First-principles data

Task: estimate the r2SCAN meta-GGA result for ordered Ba0.5Ca0.5MgIn [P-3m1].
Answer: Ba 5p orbital occupancy per atom 6.0, barium 5p band centre (filled states only, Fermi level at zero) -14.09 eV, In 5s orbital occupancy per atom 1.6, indium 5s band centre (filled states only, Fermi level at zero) -5.37 eV, In 5p orbital occupancy per atom 3.6 and indium 5p band centre (filled states only, Fermi level at zero) -1.35 eV

Task: estimate the r2SCAN meta-GGA result for YFe2GeSi [I4mm].
Answer: Y 4d orbital occupancy per atom 2.3, yttrium 4d band centre (filled states only, Fermi level at zero) -2.77 eV, Fe 3d orbital occupancy per atom 6.7, iron 3d band centre (filled states only, Fermi level at zero) -2.74 eV, Ge 4s orbital occupancy per atom 1.3 and germanium 4s band centre (filled states only, Fermi level at zero) -9.42 eV

Task: estimate the r2SCAN meta-GGA result for ZrPdGa [Pnma].
Answer: Ga 4p orbital occupancy per atom 2.4 and gallium 4p band centre (filled states only, Fermi level at zero) -3.02 eV

Q: What does r2SCAN meta-GGA give for BaCO3 [R3m]?
A: The Ba 5p orbital occupancy per atom is 6.0, the occupied Ba 5p band center relative to the valence band maximum is -10.69 eV, the C 2p orbital occupancy per atom is 1.4, the occupied C 2p band center relative to the valence band maximum is -5.71 eV, the O 2p orbital occupancy per atom is 4.9 and the occupied O 2p band center relative to the valence band maximum is -2.93 eV.

Task: estimate the r2SCAN+rVV10 result for La2SnTe [C2/c].
Answer: Sn 5p orbital occupancy per atom 3.0, tin 5p band centre (filled states only, Fermi level at zero) -0.95 eV, Te 5s orbital occupancy per atom 1.6, tellurium 5s band centre (filled states only, Fermi level at zero) -11.49 eV, Te 5p orbital occupancy per atom 4.4 and tellurium 5p band centre (filled states only, Fermi level at zero) -3.22 eV

Q: What does r2SCAN meta-GGA give for MgTiCo2 [P4/mmm]?
A: The Ti 3d orbital occupancy per atom is 3.0, the titanium 3d band centre (filled states only, Fermi level at zero) is -2.15 eV, the Co 3d orbital occupancy per atom is 8.0 and the cobalt 3d band centre (filled states only, Fermi level at zero) is -1.92 eV.

Task: estimate the r2SCAN+U result for Fe2V(PO4)3 [C2/c].
Answer: O 2p orbital occupancy per atom 5.1 and occupied O 2p band center relative to the valence band maximum -3.39 eV

Task: estimate the r2SCAN meta-GGA result for Nb2Ni3Pt3 [R32].
Answer: Nb 4d orbital occupancy per atom 4.2, niobium 4d band centre (filled states only, Fermi level at zero) -3.03 eV, Ni 3d orbital occupancy per atom 8.8, nickel 3d band centre (filled states only, Fermi level at zero) -1.87 eV, Pt 5d orbital occupancy per atom 8.9 and platinum 5d band centre (filled states only, Fermi level at zero) -3.88 eV